Ta8InC4 (space group C2/m) was studied in DFT (r2SCAN), where its unit cell volume (Z = 2) equals 372.6 Å³.

SnAsTe3 (space group R3m) was studied in r2SCAN+D4, where its volume of the conventional unit cell (hexagonal axes) equals 451.1 Å³, its number of formula units Z equals 3 and its volume per atom equals 30.07 Å³.

ScSbSe3 (space group P2_1/m) was studied in r2SCAN+D4, where its volume of the conventional unit cell equals 265.0 Å³ and its number of atoms in the cell equals 10.

BaPtSi3 (space group I4mm) was studied in optB88-vdW, where its unit cell volume equals 203.1 Å³ and its number of formula units Z equals 2.

InGa2Sb3As2P4 (space group P1) was studied in DFT-PBEsol, where its unit cell volume equals 284.0 Å³, its number of atoms in the cell equals 12 and its volume per atom equals 23.67 Å³.

Within PET-OMat-S (machine-learned potential), NiPt3Cu12 (space group Im-3m) is found to have a unit cell volume of 401.1 Å³ and a number of atoms in the cell of 32.

Within PBEsol+D3, Al2S3 (space group R-3c) is found to have a unit cell volume (hexagonal axes, 30 atoms) of 506.2 Å³.

Ca2PbCl6 (space group P-31m) was studied in rev-vdW-DF2, where its conventional cell volume equals 259.9 Å³ and its number of formula units Z equals 1.

Nb3WSe8 (space group Cm) was studied in r2SCAN+rVV10, where its unit cell volume equals 524.4 Å³ and its number of atoms in the cell equals 24.

Ni2SnSb (space group P-6m2) was studied in LAK, where its unit cell volume (Z = 1) equals 71.69 Å³ and its volume per atom equals 17.92 Å³.

Rb2Cd2SbBi (space group P4mm) was studied in DFT (r2SCAN), where its unit cell volume (Z = 1) equals 212.6 Å³.

In3NSb2 (space group I-4m2) was studied in DFT (r2SCAN), where its unit cell volume (Z = 2) equals 327.6 Å³.